Calculated properties

GaIr2Mn2Ti2Ge [No. 115] by DFT-r2SCAN -> ρλ product along the least favorable axis 23.8 ×10⁻¹⁶ Ω m²
NaC4O3N2H4Br [No. 15] by diffusion Monte Carlo on cohesion (with LDA's fixed nodes) -> diffusion Monte Carlo cohesive energy 4.79 eV per atom
ZrCuTlTe3 [No. 11] by r²SCAN+rVV10 -> volume 29 Å³/atom
BaRh2Si9 [C2/c], (021) surface, ending in Si over BaRh, from the bulk band edges by DFT-HSE06 -> surface ionization potential (IP) 4.1 eV
SnC [Imm2], on the lattice of GeC by DFT-PBEsol -> lowest ω_opt(Γ) (< 0 if imaginary) -53.35 1/cm
AuTl2AsSe4 [No. 5] by r²SCAN+rVV10 -> average QTAIM atomic volume of Tl 31.3 Å³, average QTAIM atomic volume of Au 25.0 Å³, average QTAIM atomic volume of As 18.2 Å³, average QTAIM atomic volume of Se 30.6 Å³
Ga2In2NSb3 [No. 156], sheared by +2.4% between the [11-20] and [0001] axes by DFT-r2SCAN -> average nearest-neighbor distance 2.473 angstrom, minimum first-shell distance around In 2.144 angstrom, d_max from In to its first coordination shell 2.482 angstrom
apatite-type Os3Ba5O15Cl by DFT-HSE06 -> largest magnitude of the magnetisation integrated over one Os-centred atomic sphere 0.36 μB
elpasolite EuLiCs2Cl6 by r²SCAN+rVV10 shifted to the HSE06 gap -> α at 589 nm (direct transitions only) 0.00 per μm, ideal solar conversion efficiency of a 0.5 micron thick PV cell without phonon-assisted absorption 13.2 %
TiTaSe4 [C2/m] by r²SCAN+rVV10 -> volume 22 Å³/atom
Pt4YGe(001) surface [No. 51], 6.8 Å thick by DFT-r2SCAN -> average nearest-neighbor distance 2.608 angstrom, vertical distance between the film's topmost and bottommost nuclei 4.841 angstrom, shortest nearest-neighbor distance 2.479 angstrom
Y4ZnBi [F-43m] by DFT-r2SCAN -> Bi 6p PDOS per atom integrated over occupied states 3.8, occupied Bi 6p band center relative to the Fermi level -2.96 eV